{"compound": "Mg2GaSbN4", "space_group": "Pmn21", "system": "iron replacing magnesium (FeMg)", "method": "r2SCAN with HSE06 band edges", "ZPL for capture of a valence-band hole (initial charge state 0) [eV]": 2.24, "relaxation energy E_rel (hole capture, initial charge 0) [eV]": 0.36, "average phonon energy for hole capture in charge state 0 [meV]": 72, "lower bound on the HR factor for hole capture at charge 0": 5.0, "PL band maximum ħω_max for radiative capture of a VBM hole in charge state 0 [eV]": 1.89}
{"compound": "MgZnNi4O8", "space_group": "C2/m", "method": "r2SCAN+U", "elastic constant C11 [GPa]": 281, "elastic constant C12 [GPa]": 93.0, "elastic constant C13 [GPa]": 87.3, "elastic constant C22 [GPa]": 356, "elastic constant C23 [GPa]": 87.8, "elastic constant C33 [GPa]": 243}
{"compound": "MgLa3Ru", "space_group": "Pm-3m", "method": "WC", "density of states within about 0.2 eV of the Fermi energy [states/eV per atom]": 0.956}
{"compound": "zinc oxide (ZnO)", "space_group": "F-43m", "system": "holes", "method": "HSE06 + SOC", "thermopower at 900 K for a doping level of 1e+18 cm⁻³ [μV/K]": 809, "thermopower at 900 K for a doping level of 1e+19 cm⁻³ [μV/K]": 610, "thermopower at 900 K for a doping level of 1e+20 cm⁻³ [μV/K]": 413, "thermopower at 900 K for a doping level of 1e+21 cm⁻³ [μV/K]": 221}